DFT results

tetragonal Nb₂Ir₂Au in No. 127 by r²SCAN → Fermi-level density of states g(EF) in the presence of SOC 0.61 per eV per atom
Ba6Bi3As in P21/c by r2SCAN+rVV10 → Ba–As nearest-neighbor distance 3.20 Å, Ba–Bi nearest-neighbor distance 3.41 Å